Simulation summary

Li5CuS3 (Cccm)
functional: r²SCAN
ΔE_f: -1.28 eV per atom

TaMo2N3 (P-62m)
functional: PBEsol
remark: without LO-TO splitting
maximum zone-center phonon frequency (no LO-TO splitting): 603 cm⁻¹

Ti₂NbTaN₄ (#65)
functional: PBEsol
lowest Γ-point phonon frequency excluding acoustic modes (imaginary reported as negative): 121.9 cm⁻¹

CaPd2As2 (I4/mmm)
functional: r²SCAN
root-mean-square Fermi speed ⟨v_F²⟩^(1/2): 7.14 10⁵ m/s

CsCo₄P₃ (#123)
functional: PBEsol
magnetic moment per atom: 0.00 μB per atom

TaZrC2 (P-6m2)
functional: SevenNet-l3i5 (machine-learned potential)
ΔE_f: -0.18 eV per atom

CsYBr₂F₂ (#123), temperature: 300
functional: Boltzmann equation in PET-MAD, on a structure that the potential relaxed and DFT didn't
direction-averaged lattice thermal conductivity at 300 K from the phonon BTE with a machine-learning interatomic potential: 1.88 W/mK
phonon thermal conductivity in the direction of highest conductivity at 300 K from Boltzmann transport calculations with an ML potential: 2.41 W/mK
κ_L along the lowest-κ direction at 300 K (MLIP, BTE): 0.83 W/mK
anisotropy factor κ_lat(max)/κ_lat(min) at T = 300 K from the BTE with MLIP force constants: 2.90
isotropic average of κ_l at 300 K in the absence of isotopic disorder (MLFF-based Boltzmann transport calculation): 1.88 W/mK
mean relative phonon linewidth at 300 K (BTE, machine-learning potential): 5.0 %

AgO (#225)
functional: r²SCAN
density: 8.38 g/cm³
energy above the lowest-energy combination of other phases: 113 meV atom⁻¹
cohesive energy (E_coh): 2.90 eV per atom
electronic DOS g(E_F): 0.66 per eV per atom
expt.: AgO (P21/c): density 7.5 g/cm³ (298 K)

U₂Ir₃Zn₁₄ (#166)
functional: PBE
computed band-gap energy: 0.00 eV

cubic perovskite CsSnCl₃
functional: r2SCAN+rVV10
electron effective mass for density of states calculations: 0.89 m₀
electron effective mass in the lightest direction: 0.33 m₀
m*_e along the heaviest axis: 0.33 m₀
CB to CB+1 separation ΔE at the CBM k-point: 0.00 eV
hole DOS mass: 0.09 m₀
effective hole mass m_h* along the direction of smallest mass: 0.09 m₀

PbFCl-type CaBrF (P4/nmm)
functional: PBE
computed smallest direct gap: 5.12 eV

CrAsTe₃ (#26)
functional: r2SCAN+rVV10
density: 6.14 g/cm³
cohesive energy (E_coh): 3.10 eV per atom